DFT results

PET-OMAD-S (machine-learned potential) run on Pt4ZnIn2Ga [Fmm2] finished: unit cell volume (Z = 4) = 507.0 Å³
PET-OMat-S (machine-learned potential) run on YPt2Pb [#194] finished: unit cell volume (Z = 2) = 172.2 Å³
PBE run on Cs2Ge2SiSe5 [#113] finished: cell volume (20 atoms) = 750.6 Å³, volume per atom = 37.53 Å³
PET-OMAD-S (machine-learned potential) run on HgPbSSe [#156] finished: conventional cell volume (4 atoms) = 126.7 Å³
r2SCAN run on Sc5NiZn4 [#123] finished: cell volume (10 atoms) = 178.6 Å³
GFN1-xTB (tight binding) run on NiSi [#194] finished: unit-cell volume (4 atoms) = 56.69 Å³, volume per atom = 14.17 Å³
SevenNet-0+D3(BJ) (machine-learned potential) run on InSbSTe2 [#160] finished: cell volume (hexagonal axes, Z = 3) = 417.3 Å³, volume per atom = 27.82 Å³
r2SCAN run on TaVFe [Imma] finished: unit-cell volume = 163.5 Å³, number of formula units Z = 4
PBE run on LaCo2Ni2B4 [#81] finished: unit cell volume = 196.4 Å³, number of atoms in the cell = 18, volume per atom = 10.91 Å³
PBEsol run on SnGeO4 [#113] finished: cell volume V = 129.4 Å³, number of atoms in the cell = 12, volume per atom = 10.78 Å³
r2SCAN run on vacancy-ordered double perovskite Rb2SnBr6 [Fm-3m] finished: unit cell volume = 1243 Å³, number of formula units Z = 4
r2SCAN run on TaNb [#65] finished: volume of the conventional unit cell (4 atoms) = 72.16 Å³, volume per atom = 18.04 Å³
PBEsol run on α-CsSnBr3 finished: unit cell volume (5 atoms) = 192.8 Å³
optPBE-vdW run on La2SnBr2 [R-3m] finished: unit cell volume (hexagonal axes, Z = 3) = 551.8 Å³
r2SCAN run on CdHg3Te4 [#215] finished: unit cell volume (8 atoms) = 283.7 Å³
HSE06 run on ZnGa [#166] finished: unit cell volume (hexagonal axes, 6 atoms) = 99.52 Å³
r2SCAN run on Ca2Pd6InB [#12] finished: cell volume V (Z = 2) = 376.8 Å³
PBEsol run on NiAgGaAl [#216] finished: unit cell volume (16 atoms) = 221.4 Å³, volume per atom = 13.84 Å³
HSE06 run on LiNiVO4 [#74] finished: unit cell volume (Z = 4) = 274.4 Å³
LAK run on Pt3Au [#221] finished: cell volume (4 atoms) = 67.01 Å³
r2SCAN run on Ti2Ni [#139] finished: volume of the unit cell (Z = 2) = 86.64 Å³, volume per atom = 14.44 Å³
PBEsol run on Sr3PbF8 [Pm-3m] finished: cell volume V = 195.0 Å³, number of formula units Z = 1, volume per atom = 16.25 Å³
HSE06 run on CaCoOS [#36] finished: volume of the unit cell = 274.3 Å³, number of atoms in the cell = 16
r2SCAN run on Mg2Hg2SF6 [#227] finished: cell volume (Z = 8) = 1228 Å³, volume per atom = 13.95 Å³
r2SCAN+rVV10 run on Ba2Au5Bi3 [#72] finished: unit-cell volume = 1090 Å³, number of formula units Z = 4
r2SCAN+rVV10 run on NaAlSe2 [#140] finished: volume of the conventional unit cell = 360.5 Å³, number of formula units Z = 4
r2SCAN run on Ti2NbN2 [Immm] finished: cell volume V = 116.6 Å³, number of formula units Z = 2
r2SCAN run on AgAu [#51] finished: cell volume (Z = 2) = 69.68 Å³
r2SCAN run on Mg3Mn4Si4 [#71] finished: unit cell volume = 355.7 Å³, number of atoms in the cell = 22, volume per atom = 16.17 Å³
rVV10 run on Ti6ZnGa [#200] finished: cell volume V (8 atoms) = 130.6 Å³
r2SCAN run on HoCuGe [P63mc] finished: unit cell volume = 110.5 Å³, number of formula units Z = 2
BLYP run on CrOCl [Pmmn] (remark: it relaxed far from the starting structure) finished: conventional cell volume (6 atoms) = 174.2 Å³, volume per atom = 29.03 Å³